Crystal	Space group	System	Functional	Work function Φ [eV]
LaTi2Al20	Fd-3m	(111) surface, La-terminated, with 3 Al beneath	r²SCAN	3.55
manganese gallium nitride	Pm-3m	(110) surface, terminated by half a plane of Mn, with MnGaN beneath	r²SCAN	3.94
L10 FePd	P4/mmm	(100) surface, ending in half a plane of Fe over Pd	r²SCAN	4.35
CaPdSn	Pnma	(100) surface, Ca-terminated, with Sn beneath	r²SCAN	2.73
Nb3W2Si3C	C2/m	(021) surface	r²SCAN+rVV10	4.19
antiperovskite tetracobalt nitride	-	(111) surface, terminated by half a plane of N, with 4 Co beneath	r²SCAN	5.26
Sc6GeSe2S3	C2/m	(010) surface, 16.8 Å thin film	PBEsol	3.15
Zr5Sn3Si	P6_3/mcm	(0001) surface, Zr3Sn3-terminated, with Zr2Si beneath	r²SCAN	4.08
ZrNb10N	P4/nmm	(001) surface	r²SCAN	2.95
Mg7Au2In	P4/mmm	(110) surface	r²SCAN+rVV10	4.03
BaPd2Sb2	P4/nmm	(100) surface	r²SCAN	3.83
Rh2Te	I4/mmm	(102) surface	r²SCAN	4.68
Cr5Si3B	P63/mcm	(0001) surface, ending in CrB (out of Cr2B) over Cr3Si3	r²SCAN	3.82
Ru2Rh2NiAl5	-	(110) film, about 8 Å thick, with Cu for the outermost Ru	LDA	4.82
ZrMnSi	Pnma	(013) surface	r²SCAN	3.97
Hf3Al4C6	R-3m	(0001) surface	r²SCAN	4.15